DFT results

## MnIn2Se2S2 (C2)
r2SCAN+rVV10 results
energy above the convex hull: 37 meV/atom
energy of cohesion: 3.69 eV/atom
crystal density: 4.61 g/cc

## Ho2O2Se (P-3m1)
r²SCAN results
remark: 4f levels left out
energy above the convex hull: 0.0 meV/atom
crystal density: 8.67 g/cc

## Mg14FeVO16 (Pmmm)
r2SCAN+U results
energy above the convex hull: 31 meV/atom
crystal density: 3.87 g/cc

## C3H10Br3HgN (P21/c)
r2SCAN+rVV10 results
energy above the convex hull: 70 meV/atom
energy of cohesion: 3.46 eV/atom
crystal density: 3.37 g/cc
formation energy E_f calculated with spin–orbit coupling (SOC): -0.327 eV/atom

## antimony oxybromide (SbOBr) (C2/m)
r2SCAN+rVV10 results
energy above the convex hull: 85 meV/atom
energy of cohesion: 3.42 eV/atom
crystal density: 5.08 g/cc
formation energy E_f calculated with spin–orbit coupling (SOC): -1.035 eV/atom

## δ-yttrium sulfide
r²SCAN results
energy above the convex hull: 9 meV/atom
energy of cohesion: 5.82 eV/atom
crystal density: 3.80 g/cc
lab value: cohesive energy 5.91 eV per atom (heats of formation), density 3.87 g/cm³ (δ)

## K3Rh(C2O4)2Cl2·4H2O (C2/m)
r²SCAN results
energy above the convex hull: 53 meV/atom
energy of cohesion: 4.44 eV/atom
crystal density: 2.35 g/cc

## ordered K1.5Na0.5CuP (Pm)
r²SCAN results
energy above the convex hull: 18 meV/atom
energy of cohesion: 2.70 eV/atom
crystal density: 2.78 g/cc

## CuCd(AsO4)(OH) (Pnma)
r²SCAN results
energy above the convex hull: 0.0 meV/atom
energy of cohesion: 3.93 eV/atom
crystal density: 5.57 g/cc

## AgInNpS4 (Imma)
r²SCAN results
energy above the convex hull: 37 meV/atom
energy of cohesion: 4.17 eV/atom
crystal density: 5.75 g/cc
formation energy E_f calculated with spin–orbit coupling (SOC): -1.095 eV/atom

## TlTiSn2Cl8 (P-1)
r2SCAN+U+rVV10 results
energy above the convex hull: 33 meV/atom
crystal density: 4.04 g/cc
formation energy E_f calculated with spin–orbit coupling (SOC): -1.359 eV/atom

## cesium metagermanate (Cs2GeO3) (P21/c)
r²SCAN results
energy above the convex hull: 0.0 meV/atom
energy of cohesion: 4.19 eV/atom
crystal density: 4.66 g/cc

## C4H5BrN2S (Pca21)
r2SCAN+rVV10 results
energy above the convex hull: 215 meV/atom
energy of cohesion: 4.47 eV/atom
crystal density: 1.94 g/cc

## Cs3UF7 (Cm)
r2SCAN+U results
energy above the convex hull: 14 meV/atom
crystal density: 4.86 g/cc

## TlPuVO6 (C2)
r²SCAN results
energy above the convex hull: 38 meV/atom
energy of cohesion: 5.36 eV/atom
crystal density: 6.01 g/cc
formation energy E_f calculated with spin–orbit coupling (SOC): -2.371 eV/atom

## KCaTaS4 (P21/m)
r2SCAN+rVV10 results
energy above the convex hull: 36 meV/atom
energy of cohesion: 5.01 eV/atom
crystal density: 3.44 g/cc
formation energy E_f calculated with spin–orbit coupling (SOC): -1.616 eV/atom

## KBa2Cr2F11 (I4/mmm)
r2SCAN+U results
energy above the convex hull: 27 meV/atom
crystal density: 3.94 g/cc

## KTlZnCl6 (P312)
r2SCAN+rVV10 results
energy above the convex hull: 14 meV/atom
energy of cohesion: 2.84 eV/atom
crystal density: 3.48 g/cc
formation energy E_f calculated with spin–orbit coupling (SOC): -1.400 eV/atom

## Pb2YPaS6 (R3)
r2SCAN+rVV10 results
energy above the convex hull: 28 meV/atom
energy of cohesion: 5.06 eV/atom
crystal density: 5.73 g/cc
formation energy E_f calculated with spin–orbit coupling (SOC): -1.422 eV/atom

## zinc sulfide (ZnS) (R3m)
r²SCAN results
energy above the convex hull: 0.0 meV/atom
energy of cohesion: 3.19 eV/atom
crystal density: 4.13 g/cc
lab value: ZnS (phase not stated): cohesive energy 615.51 kJ/mol (standard enthalpy of atomisation at 298 K); ZnS (wurtzite, P63mc): density 4.09 g/cm³ (natural mineral)

## La4MgTe7 (Cm)
r2SCAN+rVV10 results
energy above the convex hull: 63 meV/atom
energy of cohesion: 4.70 eV/atom
crystal density: 5.90 g/cc
formation energy E_f calculated with spin–orbit coupling (SOC): -1.673 eV/atom

## LaMg3As3 (R-3)
r2SCAN+rVV10 results
energy above the convex hull: 31 meV/atom
energy of cohesion: 3.74 eV/atom
crystal density: 4.05 g/cc

## CuMnOSe (P4/nmm)
r²SCAN results
energy above the convex hull: 424 meV/atom
energy of cohesion: 3.81 eV/atom
crystal density: 5.14 g/cc

## Na2SiO3 (Cmc21)
r²SCAN results
energy above the convex hull: 0.0 meV/atom
energy of cohesion: 5.11 eV/atom
crystal density: 2.65 g/cc
lab value: density 2.614 g/cm³

## copper(II) hexafluorotitanate (CuTiF6) (P-1)
r²SCAN results
energy above the convex hull: 0.0 meV/atom
energy of cohesion: 4.71 eV/atom
crystal density: 3.70 g/cc

## ordered LiBa0.5Ca0.5P (P-3m1)
r²SCAN results
energy above the convex hull: 5 meV/atom
energy of cohesion: 3.49 eV/atom
crystal density: 3.17 g/cc

## ThCr2Si2-type RbCo2Se2 (I4/mmm)
r²SCAN results
energy above the convex hull: 55 meV/atom
energy of cohesion: 3.65 eV/atom
crystal density: 5.46 g/cc

## K2MgI2Br2 (C2/m)
r2SCAN+rVV10 results
energy above the convex hull: 65 meV/atom
energy of cohesion: 3.00 eV/atom
crystal density: 3.49 g/cc
formation energy E_f calculated with spin–orbit coupling (SOC): -1.626 eV/atom

## NaInW2O8 (P2/c)
r²SCAN results
energy above the convex hull: 0.0 meV/atom
energy of cohesion: 5.78 eV/atom
crystal density: 7.10 g/cc
formation energy E_f calculated with spin–orbit coupling (SOC): -2.254 eV/atom
lab value: density 7.01 g/cm³ (single crystal)

## TiTa3(PO4)6 (P1)
r2SCAN+U results
energy above the convex hull: 0.0 meV/atom
crystal density: 3.98 g/cc
formation energy E_f calculated with spin–orbit coupling (SOC): -2.826 eV/atom

## La2NiTiO6 (P21/c)
r2SCAN+U results
energy above the convex hull: 0.0 meV/atom
crystal density: 6.55 g/cc

## Lu(SH)S (Cmc21)
r2SCAN+rVV10 results
energy above the convex hull: 27 meV/atom
energy of cohesion: 4.77 eV/atom
crystal density: 4.61 g/cc